Computed values

- AgO3Te (P21/c): r2SCAN meta-GGA unit-cell volume 550.0 Å³, number of atoms in the cell 40
- In3Ga3P2SbAs3 (P1): r2SCAN meta-GGA cell volume 307.1 Å³, number of formula units Z 1, volume per atom 25.59 Å³
- N3NbRuZr (P6322): r2SCAN meta-GGA unit cell volume 132.2 Å³, number of formula units Z 2
- thortveitite (O7Sc2Si2): r2SCAN meta-GGA unit-cell volume 254.5 Å³, number of formula units Z 2, volume per atom 11.57 Å³
- AuCu2Sn3 (P-3m1): PW91 cell volume 250.0 Å³, number of atoms in the cell 12, volume per atom 20.84 Å³
- CdSiO3 (Imm2): SevenNet-0 (machine-learned potential) volume of the unit cell (20 atoms) 201.5 Å³
- Au3Cu5Sn8 (Pm): MACE-MPA-0 (machine-learned potential) unit cell volume 337.1 Å³, number of atoms in the cell 16
- In2Al3As2P3 (Cm): GGA-PBEsol cell volume (20 atoms) 464.4 Å³
- MgPb2SnTe4 (R-3m): MACE-MPA-0 (machine-learned potential) unit cell volume (hexagonal axes, Z = 3) 782.3 Å³
- FK3S (Pm-3m): SCAN unit cell volume (5 atoms) 124.2 Å³
- LiNa2NbS4 (P-42m): PET-OMat-S (machine-learned potential) volume of the unit cell (Z = 1) 291.3 Å³, volume per atom 36.41 Å³
- Co2F7KTl2 (C2): r2SCAN+U volume of the unit cell 367.4 Å³, number of formula units Z 2, volume per atom 15.31 Å³